Computed values

Crystal & Space group & Theory & Remark & Result \\
\hline
LiCaCrF$_6$ (lithium calcium chromium fluoride) & P$\bar{3}$1c & DFT (PBEsol) & - & unit-cell volume 218.5 Å³; number of formula units Z 2 \\
TiNbO$_4$ (titanium niobium oxide) & Cmmm & MACE-MPA-0 (machine-learned potential) & - & cell volume V (Z = 2) 138.3 Å³ \\
Y₂Sm₃Mg & No. 123 & SevenNet-l3i5 (machine-learned potential) & - & unit cell volume 189.1 Å³; number of atoms in the cell 6; volume per atom 31.51 Å³ \\
B6N3SbP2 & P31m & r2SCAN+SOC & - & conventional cell volume (Z = 1) 116.9 Å³; volume per atom 9.739 Å³ \\
Pt$_2$NiGa intermetallic & I4/mmm & SevenNet-l3i5 (machine-learned potential) & - & volume of the conventional unit cell (8 atoms) 114.3 Å³ \\
Ba$_2$CuO$_2$F & R$\bar{3}$m & LDA+U & - & volume of the unit cell (hexagonal axes) 365.5 Å³; number of atoms in the cell 18 \\
half-Heusler ScPdBi & - & DFT-LDA & - & cell volume 256.4 Å³; number of atoms in the cell 12; volume per atom 21.37 Å³ \\
CaLa$_2$GaO (calcium lanthanum gallium oxide) & P4/mmm & DFT (r2SCAN) & - & unit-cell volume 120.3 Å³; number of formula units Z 1 \\
Fe$_7$Ni intermetallic & Im$\bar{3}$m & DFT (r2SCAN) & - & cell volume V 185.8 Å³; number of formula units Z 2; volume per atom 11.61 Å³ \\
Lu2MnSe4 & Fd-3m & r2SCAN+rVV10 & - & unit-cell volume 1462 Å³; number of atoms in the cell 56; volume per atom 26.11 Å³ \\
Na2B5C2N3 & C2221 & r2SCANh & - & unit-cell volume 520.8 Å³; number of formula units Z 4 \\
BaSrTi2O6 & Amm2 & rigid-ion Morse (force field) & doubtful & unit cell volume (20 atoms) 249.0 Å³ \\